Computed values

DFT (PBEsol) run on triclinic Ga₅NPAs₃ (P1), Cm configuration, 37% heteroatomic pairs (remark: doubtful: it relaxed to a cell whose proportions differ from the given one's by over 8%) finished: ΔE relative to the Cm ordered structure (42% unlike pairs) = 4.382 meV/atom
DFT (PBEsol) run on monoclinic Pb₈S₅Se₃ (Cm), Cm configuration, 50% heteroatomic pairs finished: ΔE relative to the Cm ordered structure (42% unlike pairs) = 0.133 meV/atom